Calculated properties

Crystal; Space group; Case; Method; Remark; Static εr; measured
YScF6; No. 225; -; GGA-PBEsol; -; 6.9; -
BaSnO3; No. 65; lattice parameters set to PbSnO3 values; GGA-PBE; doubtful; 20.6; unstrained BaSnO3 (cubic perovskite, Pm-3m): static permittivity = 18
TiSnS4; No. 82; -; GGA-PBEsol; doubtful; 12.3; -
Li2Sr6SbAsO12; No. 148; -; GGA-PBEsol; -; 13.8; -